Calculated properties

Formula; Space group; System; Method; Remark; Result
film of tetragonal InGaP2 (100) [zincblende (110)] on cubic InP (110); -; -; r²SCAN+rVV10 with HSE06 band edges; not checked against measurements; "valence band step from the substrate to the film 0.00 eV; conduction band step from the substrate to the film 0.40 eV"
Ca2O8V3; C2/m; -1.5% (001) biaxial strain; HSE06; -; volume 11.8 Å³/atom